Computed values

Within HSE06 hybrid DFT, Al on Hf's site next to a vacancy of O in monoclinic HfO2 [P21/c] is found to have a (−/2−) CTL above the VBM of 5.60 eV and a (−/2−) CTL below the CBM of 0.09 eV.
hafnium boride (Hf2B) [R3m, no. 160] was studied in DFT (PBEsol), where its average DOS within approximately ±0.2 eV of the Fermi level equals 0.572 states/eV per atom.
Ti2InC [P63/mmc] was studied in LAK, where its average volume per atom equals 15.5 Å^3/atom.
Within PET-OMat-S (machine-learned potential), In2S2Se [I41md, no. 109] is found to have an E_form of -0.54 eV atom⁻¹.
IrZn8Ga2 intermetallic [C2/m, no. 12] was studied in r2SCAN meta-GGA, where its dNN(Zn–Zn) equals 2.49 Å, its Zn–Ga nearest-neighbor distance equals 2.55 Å and its Ir–Zn nearest-neighbor distance equals 2.57 Å.
Within r2SCAN meta-GGA, TaNbZn intermetallic [Cmme, no. 67] is found to have a width of the hyperbolic region of 0.00 eV and a ⟨ε2^inter⟩ (800–2500 nm) of 54.
Hf4C2O [C2/m, no. 12] was studied in r2SCAN meta-GGA, where its ε1 at 633 nm equals 3.9 and its imaginary part of the dielectric constant at a wavelength of 633 nm equals 16.
C8H7N3OS [P21/c, no. 14] was studied in r²SCAN+rVV10, where its abs(CQ) for S equals 34.7 MHz and its frequency of the uppermost S NQR line equals 19.9 MHz.